Computed values

r2SCAN gives glassy HfO2-Ta2O5-Al2O3-La2O3 (molar ratio 49.6:22.6:20.3:7.5) (remark: a learned potential made the glass) a static dielectric constant of 17.498. r2SCAN predicts that glassy SiO2-Li2O-SrO (molar ratio 57.1:14.3:28.6) (remark: a learned potential made the glass) has a static dielectric constant of 7.974. r2SCAN gives glassy SiO2/Bi2O3-doped TiO2 (7.3 mol% SiO2 and 4.2 mol% Bi2O3) (remark: a learned potential made the glass) a static dielectric constant of 26.952. r2SCAN gives glassy ZnO-HfO2-SnO2 (molar ratio 66:17:17) (remark: a learned potential made the glass) a static dielectric constant of 14.460. r2SCAN gives glassy HfO2-MgO (molar ratio 75:25) (remark: a learned potential made the glass) a static dielectric constant of 17.771. r2SCAN predicts that glassy Ta2O5-BaO-SiO2 (molar ratio 41.8:32.6:25.5) (remark: a learned potential made the glass) has a static dielectric constant of 14.459. r2SCAN gives glassy La2O3-Ta2O5-Al2O3 (molar ratio 61:33:6) (remark: a learned potential made the glass) a static dielectric constant of 23.0. r2SCAN predicts that glassy Se32Sb29As21Te18 (remark: a learned potential made the glass) has a static dielectric constant of 24.314. r2SCAN gives glassy Ta2O5-ZrO2-Nb2O5 (molar ratio 58.5:37.4:4.1) (remark: a learned potential made the glass) a static dielectric constant of 18.1. r2SCAN predicts that glassy Si0.53Mg0.47O0.64N0.59 (remark: a learned potential made the glass) has a static dielectric constant of 8.585. r2SCAN predicts that glassy SiO2-Al2O3-MgO (molar ratio 54.4:18.3:27.2) (remark: a learned potential made the glass) has a static dielectric constant of 6.335. r2SCAN gives amorphous As18Ge14Ga6Se62 (remark: a learned potential made the glass) a static dielectric constant of 10.004. r2SCAN gives glassy Si0.86Al0.14O0.22N1.14 (remark: a learned potential made the glass) a static dielectric constant of 8.485. r2SCAN predicts that glassy Al2O3-B2O3-SiO2 (17 mol% B2O3 and 11.3 mol% SiO2, balance Al2O3) (remark: a learned potential made the glass) has a static dielectric constant of 7.83. r2SCAN predicts that glassy B0.54Mg0.46O0.91N0.24 (remark: a learned potential made the glass) has a static dielectric constant of 7.511. r2SCAN predicts that glassy S67Se19Ge14 (remark: a learned potential made the glass) has a static dielectric constant of 5.526.